Formula  Symmetry  Theory  Remark  Result
Nb3Au  Pm-3n  r²SCAN-L  -  volume of the unit cell 143.2 Å³; number of formula units Z 2; volume per atom 17.91 Å³
MnCrB₇C  Pm  PBEsol  -  cell volume 70.64 Å³; number of atoms in the cell 10
Er₂SbO₂  I4/mmm  SevenNet-l3i5 (machine-learned potential)  -  cell volume V 193.7 Å³; number of atoms in the cell 10
Mg₂Co₂Ga  Immm  r²SCAN  doubtful  unit cell volume 152.9 Å³; number of formula units Z 2
AsSb3STe5  R3m  optB88-vdW  -  cell volume (hexagonal axes, Z = 3) 927.7 Å³
RhTeBr  R3m  rVV10  -  unit cell volume (hexagonal axes) 234.5 Å³; number of atoms in the cell 9
In₂SSe₂  R-3m  PET-OMAD-S+D3(BJ) (machine-learned potential)  -  unit-cell volume (hexagonal axes) 338.8 Å³; number of formula units Z 3; volume per atom 22.58 Å³
chalcopyrite CuGaS₂  -  PBEsol  -  volume of the conventional unit cell (16 atoms) 292.6 Å³
TiSiC2  P63mc  PBE  -  unit cell volume 94.57 Å³; number of atoms in the cell 8
W2MoReS8  P-6m2  rev-vdW-DF2  -  unit-cell volume 214.7 Å³; number of atoms in the cell 12
TiSn₃O₈  Immm  rigid-ion Morse (force field)  -  unit cell volume 278.2 Å³; number of atoms in the cell 24; volume per atom 11.59 Å³
HgCdP8  P-1  r²SCANh  -  volume of the unit cell (10 atoms) 210.3 Å³